First-principles data

When NiSi (Pnma) is measured, the heat capacity is 10.9 cal/(mol K) (293 K). Within PBEsol, quasi-harmonic to first order, at constant pressure, B20 nickel monosilicide (NiSi) is found to have a heat capacity at constant pressure at 300 K by PBEsol of 46.2 J/(mol K). VReTcP [I-4] was studied in PBEsol, quasi-harmonic to first order, at constant pressure, with the electrons' part, if any, where its heat capacity at constant pressure at 300 K by PBEsol equals 91.6 J/(mol K). When Sb2O4 (phase not stated) is measured, the heat capacity is 113.7 J/(mol K) (284.9 K). clinocervantite (antimony(III,V) oxide) was studied in PBEsol, quasi-harmonic to first order, at constant pressure, where its heat capacity at constant pressure at 300 K by PBEsol equals 2.35 k_B per atom. Li2AgBr3 [P-3m1] was studied in PBEsol, quasi-harmonic to first order, at constant pressure, with the electrons' part, if any, where its heat capacity at constant pressure at 300 K by PBEsol equals 156.0 J/(mol K). Within PBEsol, quasi-harmonic to first order, at constant pressure, B2 SmTl is found to have a heat capacity at constant pressure at 300 K by PBEsol of 51.4 J/(mol K). Within PBEsol, quasi-harmonic to first order, at constant pressure, with the electrons' part, if any, Zr3C2 [C2/m] is found to have a heat capacity at constant pressure at 300 K by PBEsol of 101.0 J/(mol K). Within PBEsol, quasi-harmonic to first order, at constant pressure, with the electrons' part, if any, Li5Te2Br [P3m1] is found to have a heat capacity at constant pressure at 300 K by PBEsol of 185.6 J/(mol K). BaSi6 [Cmcm] was studied in PBEsol, quasi-harmonic to first order, at constant pressure, with the electrons' part, if any, where its heat capacity at constant pressure at 300 K by PBEsol equals 156.1 J/(mol K). BaPt4Sb12 [Im-3] was studied in PBEsol, quasi-harmonic to first order, at constant pressure, with the electrons' part, if any, where its heat capacity at constant pressure at 300 K by PBEsol equals 427 J/(mol K). Within PBEsol, quasi-harmonic to first order, at constant pressure, NaB6 [Pm-3m] is found to have a heat capacity at constant pressure at 300 K by PBEsol of 105.7 J/(mol K). LaRuB4 [Cmmm] was studied in PBEsol, quasi-harmonic to first order, at constant pressure, with the electrons' part, if any, where its heat capacity at constant pressure at 300 K by PBEsol equals 105.0 J/(mol K). Zn7Nb2N8 [F-43m] was studied in PBEsol, quasi-harmonic to first order, at constant pressure, with the electrons' part, if any, where its heat capacity at constant pressure at 300 K by PBEsol equals 335 J/(mol K). Within PBEsol, quasi-harmonic to first order, at constant pressure, with the electrons' part, if any, PdAg5CdIn [P4/mmm] is found to have a heat capacity at constant pressure at 300 K by PBEsol of 204.8 J/(mol K). Ga3Si5P2 [Pmma] was studied in PBEsol, quasi-harmonic to first order, at constant pressure, with the electrons' part, if any, where its heat capacity at constant pressure at 300 K by PBEsol equals 214 J/(mol K). Within PBEsol, quasi-harmonic to first order, at constant pressure, with the electrons' part, if any, LaMo2Si2B [P4/mmm] is found to have a heat capacity at constant pressure at 300 K by PBEsol of 130.2 J/(mol K). Within PBEsol, quasi-harmonic to first order, at constant pressure, with the electrons' part, if any, BaSi8 [R-3m] is found to have a heat capacity at constant pressure at 300 K by PBEsol of 190.8 J/(mol K). Within PBEsol, quasi-harmonic to first order, at constant pressure, with the electrons' part, if any, LaRu2Si2 [I4/mmm] is found to have a heat capacity at constant pressure at 300 K by PBEsol of 113.5 J/(mol K). Within PBEsol, quasi-harmonic to first order, at constant pressure, with the electrons' part, if any, Hf2Zr3Si5 [Cmcm] is found to have a heat capacity at constant pressure at 300 K by PBEsol of 223 J/(mol K). Within PBEsol, quasi-harmonic to first order, at constant pressure, BaBe3O4 [P-62c] is found to have a heat capacity at constant pressure at 300 K by PBEsol of 128.8 J/(mol K). Within PBEsol, quasi-harmonic to first order, at constant pressure, with the electrons' part, if any, Mo5Ge3C [P6_3/mcm] is found to have a heat capacity at constant pressure at 300 K by PBEsol of 206.1 J/(mol K). Lu2O2(SO4) (lutetium oxysulphate) [C2/c] was studied in PBEsol, quasi-harmonic to first order, at constant pressure, with the electrons' part, if any, where its heat capacity at constant pressure at 300 K by PBEsol equals 162.9 J/(mol K). Within PBEsol, quasi-harmonic to first order, at constant pressure, with the electrons' part, if any, BaSnS2 [P21/c] is found to have a heat capacity at constant pressure at 300 K by PBEsol of 96.4 J/(mol K). Ca2Pd4GeAs [Pmn2_1] was studied in PBEsol, quasi-harmonic to first order, at constant pressure, where its heat capacity at constant pressure at 300 K by PBEsol equals 197.6 J/(mol K). Within PBEsol, quasi-harmonic to first order, at constant pressure, inverse perovskite Ba3PbO is found to have a heat capacity at constant pressure at 300 K by PBEsol of 125.0 J/(mol K).